Simulation summary

When tetragonal In1 Ru2 Zr1 (P4/mmm) is calculated with r²SCAN, the interband imaginary permittivity ε″ at 0.5 eV is 34, the interband imaginary permittivity ε″ at 0.75 eV is 18, the interband imaginary permittivity ε″ at 1 eV is 9.7, the interband imaginary permittivity ε″ at 1.25 eV is 12, the interband imaginary permittivity ε″ at 1.5 eV is 12 and the interband imaginary permittivity ε″ at 2 eV is 18.
We ran r²SCAN on tetragonal Cu1 Rh5 Sc4 (P4/mmm) and found that its interband imaginary permittivity ε″ at 3 eV is 11 and its interband imaginary permittivity ε″ at 5 eV is 12.
When tetragonal Cr1 Rh1 Zr2 (P4/mmm) is calculated with r²SCAN, the interband imaginary permittivity ε″ at 3 eV is 16 and the interband imaginary permittivity ε″ at 5 eV is 13.
When C36 TiCr₂ (P6₃/mmc) is calculated with r²SCAN, the interband imaginary permittivity ε″ at 3 eV is 22 and the interband imaginary permittivity ε″ at 5 eV is 9.0.